DFT results

| crystal | space group | functional | shear modulus (VRH average) [GPa] | E_VRH [GPa] | c11 [GPa] | c12 [GPa] | c13 [GPa] | c33 [GPa] |
|---|---|---|---|---|---|---|---|---|
| rhombohedral Cd4RbP2As | R-3m | DFT-PBEsol | 22.43 | 57.26 | 88.50 | 36.58 | 22.19 | 58.14 |